Compound	Symmetry	Theory	Result
titanium dioxide	Pmmn	HSE06	unit cell volume (6 atoms) 73.20 Å³
TaTiW4	C2/m	PBEsol	unit cell volume 191.2 Å³; number of atoms in the cell 12; volume per atom 15.93 Å³
LaPd3Pt2	P6/mmm	r²SCAN	unit cell volume (Z = 1) 111.4 Å³; volume per atom 18.57 Å³
Zr2V6SiGe3	C2	MACE-MPA-0 (machine-learned potential)	unit cell volume (24 atoms) 371.5 Å³
TaNbRu	I4mm	r2SCAN+SOC	unit cell volume 99.03 Å³; number of atoms in the cell 6
normal spinel magnesium orthostannate	Fd-3m	rigid-ion Morse (force field)	unit cell volume 649.5 Å³; number of atoms in the cell 56
Ba2NiHg	R3m	PET-OMat-S (machine-learned potential)	unit cell volume (hexagonal axes, Z = 3) 468.5 Å³
SiGe	Pm	PBE	unit cell volume 263.4 Å³; number of formula units Z 6